r²SCAN, harmonic, at constant volume predicts that lanthanum molybdenum nitride (LaMoN3) (space group Pna21) has a CV(298 K) from r2SCAN harmonic phonons of 95.0 J/(mol K). PBEsol+DMFT predicts that calcium lanthanum ruthenium germanide (CaLaRu4Ge4) (space group P4/mmm) (using the CaLaCo4Ge4 cell parameters) has an electronic specific-heat coefficient γ of 17.10 mJ/(mol K²). PBEsol+DMFT predicts that cobalt nickel indium antimonide (CoNi2InSb) (space group P3m1) has an electronic specific-heat coefficient γ of 14.030 mJ/(mol K²). r2SCAN predicts that ordered MnAs0.5P0.5 (space group Pmmn) has a ΔE_hull of 11 meV/atom, an E_coh of 3.67 eV/atom, a Fermi-level density of states of 0.45 per eV per atom, a γ_bare of 2.12 mJ/(mol K²) and a density of 5.65 g cm⁻³.